Calculated properties

Q: What does HSE06 give for C18H10O3S3 (P-1)?
A: The calculated direct gap E_g^dir is 1.94 eV and the calculated E_g (with SOC) is 1.85 eV.

Task: estimate the r2SCAN+rVV10 result for lanthanum gallium bismuth antimonide (LaGaBiSb) (C222_1).
Answer: ΔH_f -0.8 eV per atom

Q: What does r2SCAN+rVV10 with HSE06 band edges give for Mg2PN3(100) with a TiO2(100) [P4_2/mnm] overlayer?
A: The VBO (film relative to the substrate) is -2.15 eV and the CBO (film relative to the substrate) is -3.92 eV.

Task: estimate the r²SCAN result for palladium gallium phosphide (Pd8Ga2P) (C2/m).
Answer: V_zz at the Ga nucleus 4.38 ×10²¹ V/m², (V_xx − V_yy)/V_zz at the Ga site 0.13, Ga NQCC (absolute value) 18.1 MHz, Ga NQR frequency ν_NQR (highest line) 9.09 MHz, V_zz at the P nucleus -2.30 ×10²¹ V/m² and (V_xx − V_yy)/V_zz at the P site 0.90

Q: What does r²SCAN give for yttrium indium silicide (Y4InSi3) (Pmm2)?
A: The V_zz at the In nucleus is -8.86 ×10²¹ V/m², the (V_xx − V_yy)/V_zz at the In site is 0.87, the In NQCC (absolute value) is 165 MHz and the In NQR frequency ν_NQR (highest line) is 25.8 MHz.

In the lab, GeSe2 (amorphous) shows an optical gap of 2.2 eV (optical absorption).
Task: estimate the HSE06 result for cristobalite-like germanium diselenide (I-42d).
Answer: calculated energy band gap 2.4 eV

Q: What does CAM-B3LYP give for Ba4SeTe3 (Cmmm)?
A: The lowest Γ-point phonon frequency excluding acoustic modes (imaginary reported as negative) is 46.99 cm^-1.

Q: What does r2SCAN+rVV10 give for Zr–Si–Al–Ti–O glass (22.4 at.% Zr, 5.1 at.% Si, 3.4 at.% Al, 3.1 at.% Ti and 66.1 at.% O) (remark: a learned potential made the glass; this method failed its lab check; its conductivities tend to be low)?
A: The κ_AF(600 K) is 1.13 W/m-K.

Task: estimate the r2SCAN+rVV10 with HSE06 band edges result for Fm-3m Cu(100) on Pbca PdS2(001) (remark: this method failed a lab check: a barrier's change between two metals on one substrate).
Answer: Schottky barrier Φ_n 0.297 eV and Schottky barrier Φ_p 0.609 eV

Q: What does HSE06 give for the Sb(Sn) defect in chromium tin oxide (CrSnO2) (P6_3/mmc) (1 in 8)?
A: The density of states within about 0.4 eV of the Fermi energy is 0.092 states/eV per atom, the spin polarization ratio near the Fermi energy is -0.67 %, the total magnetization of the cell is 23.75 μ_B and the maximum local spin moment is 2.670 μ_B.

Q: What does r²SCAN give for gadolinium silver indium oxide (GdAg2InO4) (P-3m1)?
A: The energy above the convex hull is 37 meV atom⁻¹, the cohesive energy per atom is 4.72 eV per atom and the density is 7.15 g/cm3.

Task: estimate the r²SCAN result for X1-holmium monosilicate (at 300 K).
Answer: lattice thermal conductivity along the a axis 2.2 W/m-K, κ_lat (b axis) 2.8 W/m-K and lattice thermal conductivity along the c axis 3.0 W/m-K

Q: What does r²SCAN give for lanthanum cobalt bismuth antimonide (La4CoBiSb) (Amm2) (-1.5% uniaxial strain along [100])?
A: The density of states within about 0.2 eV of the Fermi energy is 0.661 states/eV per atom, the energy difference ΔE with respect to the unstrained lattice is 2.026 meV atom⁻¹ and the axial stress under uniaxial loading (tensile positive) is -1.518 GPa.

Task: estimate the r²SCAN result for Y2ScCu2 intermetallic (P4/mbm).
Answer: real permittivity ε′ at 633 nm -8.1 and Im(ε) at 633 nm 10

Task: estimate the HSE06 result for HfZr2Al4C6 (R-3m).
Answer: calculated energy band gap 0.0 eV

Q: What does revTPSS give for HfPdAgAl intermetallic (P-43m) (remark: doubtful: it includes the strain energy of another functional's geometry)?
A: The energy relative to the ordered F-43m structure is -2.537 meV atom⁻¹.